compound & symmetry & method & result \\
\hline
C5H12MnN2O9 & P-1 & r²SCAN+U+rVV10 & volume of the unit cell 531.9 Å³; number of formula units Z 2 \\
MgCdZnS3 & R3m & DFT-LDA & cell volume (hexagonal axes, 18 atoms) 393.4 Å³ \\